Calculated properties

Q: What does r2SCAN give for PtGe (space group P63/mmc)?
A: The volume of the conventional unit cell (Z = 2) is 68.50 Å³.

Q: What does r2SCAN+rVV10 give for elemental selenium (space group Pm-3m, no. 221)?
A: The volume of the conventional unit cell is 22.00 Å³ and the number of atoms in the cell is 1.

Task: estimate the r2SCAN result for FeCo3Ni4B4 (space group Amm2, no. 38).
Answer: volume of the conventional unit cell (24 atoms) 208.2 Å³ and volume per atom 8.675 Å³

Task: estimate the PBE result for PbGeCl4 (space group R-3m, no. 166).
Answer: volume of the conventional unit cell (hexagonal axes) 481.0 Å³, number of formula units Z 3 and volume per atom 26.72 Å³